[r²SCAN] SrTiGe2O7 (C2) (remark: signs depend on the cell's orientation): linear electro-optic coefficient r32 = -5.32 pm/V, linear electro-optic coefficient r43 = -4.39 pm/V, linear electro-optic coefficient r22 = -2.70 pm/V, linear electro-optic coefficient r41 = 2.59 pm/V, linear electro-optic coefficient r12 = -2.03 pm/V, linear electro-optic coefficient r52 = 1.88 pm/V
[r²SCAN] Ca2FeNZn (P4/mmm, tetragonal): Ca 3d partial density of states at the Fermi level per eV per Ca atom = 0.45, Fe 3d partial density of states at the Fermi level per eV per Fe atom = 0.33, Zn 3d partial density of states at the Fermi level per eV per Zn atom = 0.004, N 2p partial density of states at the Fermi level per eV per N atom = 0.072
[r²SCAN+rVV10] AgCuIn2Se4 (I-42m), (102) surface, ending in Se over AgCuIn2Se2: displacement of surface selenium atoms away from the middle of the slab = -0.01 Å
[LDA] Cu3GeN (Pm-3m): mean atomic volume = 11.9 Å^3/atom
[r²SCAN] Fe8Ge2Si9 (P-4c2, tetragonal): maximum atomic magnetic moment μ_max = 2.46 μ_B, volume magnetization μ_0M = 0.00 T, E(lowest non-FM order) − E(FM) = -6 meV per magnetic atom
[HSE06] (01-12)-oriented AlBiF6 surface (R-3, rhombohedral), F termination above 2 F, from the bulk band edges: valence band maximum below the vacuum level = 9.59 eV
[GGA-PBEsol] CoH6LiNa2 (P-3m1, trigonal): C33 = 70.08 GPa, C44 = 7.40 GPa, Poisson's ratio from the Hill-averaged bulk and shear moduli = 0.198, polycrystalline longitudinal sound velocity = 4.762 km/s, transverse elastic wave velocity in the polycrystal = 2.922 km/s, Debye temperature (elastic) = 441.0 K
[r²SCAN] BaSrAg (C2/m): magnitude of e²qQ/h at the Sr site = 15.3 MHz, highest Sr NQR frequency = 2.55 MHz, EFG V_zz (Ag) = 0.96 ×10²¹ V/m², electric field gradient asymmetry η at the silver nucleus = 0.96
[r²SCAN] AlGa3Rh4Y2 (P-4m2, tetragonal): real part ε_1 of the complex permittivity for 633 nm light = -3.7, imaginary permittivity ε″ at 633 nm = 15
[HSE06] ordered BeTe0.75Se0.25 (P-4m2, tetragonal), Se_i: trap level E_t − E_v (0/2-) = 2.39 eV, trap depth E_c − E_t (0/2-) = 0.24 eV
[r²SCAN] vanadium monoboride (VB) (Pnma, orthorhombic): ε_2^inter(0.5 eV) = 57, ε_2^inter(0.75 eV) = 51, ε_2^inter(1 eV) = 42, ε_2^inter(1.25 eV) = 34, ε_2^inter(1.5 eV) = 29, ε_2^inter(2 eV) = 22
[r²SCAN] monoclinic zirconia, Y_Zr–Y_Zr center (remark: the host may rearrange around Y_Zr–Y_Zr(+1)): trap level E_t − E_v (+/0) = -0.14 eV